First-principles data

When ordered YCoSi0.5Ge0.5 in Imma, orthorhombic is calculated with PET-OMat-S (machine-learned potential), the volume of the unit cell is 428.3 Å³ and the number of atoms in the cell is 24.